First-principles data

compound	space group	case	theory	remark	result
KLaSe4Si	P2_1	-	hybrid DFT (HSE06)	-	computed band gap 2.99 eV
Ti7Ru intermetallic	I4/mmm	-	DFT (r2SCAN)	-	bulk modulus 131 GPa
indium gallium arsenide In2GaAs3	P3m1	-	DFT (r2SCAN)	-	net moment 0.00 μB per atom
Ga3NO3	P1	-	r²SCAN shifted to the HSE06 gap	-	refractive index at long wavelengths 1.86; electronic permittivity 3.47; refractive index at 589 nm 1.91; birefringence at long wavelengths 0.013; birefringence at 589 nm 0.016; onset of direct absorption at 1 per μm 2.88 eV
AsBaHMg	P3m1	-	DFT (r2SCAN)	-	electron density of states mass 1.6 m_e; effective density of conduction states at 300 K 5e+19 per cm³; distance to the next conduction band 1.23 eV; hole mass 0.72 m_e; hole density of states mass 0.71 m_e; effective density of valence states at 300 K 1.5e+19 per cm³
NbCr2	P63/mmc	-	DFT (r2SCAN)	-	mean Bader basin volume (Nb) 14.9 Å³; mean Bader basin volume (Cr) 13.3 Å³
Y2RuPt3Ga4 intermetallic	P-4m2	neutral antisite Ru on the Pt sublattice (5-fold site), 40-atom cell	DFT-PBEsol	-	density of states within about 0.4 eV of the Fermi level 0.522 states/eV per atom
Cl3OOs	P4_2/mnm	-	r²SCAN+rVV10	-	distance to the next valence band of its spin 0.00 eV
amorphous Te-Si-Sb (21 at.% Si and 13 at.% Sb, balance Te)	-	-	r²SCAN+rVV10	a learned potential made the glass; its conductivities tend to be high	Cahill-Pohl minimum thermal conductivity at 300 K 0.24 W/(m K); Cahill-Pohl minimum thermal conductivity at high temperature 0.24 W/(m K); longitudinal speed of sound 2.23 km/s; transverse speed of sound 1.21 km/s
CdZnO2	Pna21	Pr on Cd's site, in the growth that favours it most	r²SCAN with HSE06 band edges	further charges may be stable	formation energy with Fermi level at valence band top (charge +1) -1.76 eV
strontium gallium oxide Sr3GaO	Pm-3m	-	r²SCAN+rVV10	-	electrons per atom (filled shells, Ga 4s) 1.6; band centre from the Fermi level (filled shells, Ga 4s) -5.40 eV; electrons per atom (filled shells, Ga 4p) 3.5; band centre from the Fermi level (filled shells, Ga 4p) -0.76 eV; electrons per atom (filled shells, O 2p) 5.4; band centre from the Fermi level (filled shells, O 2p) -4.24 eV
Mg2Pd3 intermetallic	C2/m	-	DFT (r2SCAN)	-	mean Bader basin volume (Mg) 5.4 Å³; mean Bader basin volume (Pd) 22.1 Å³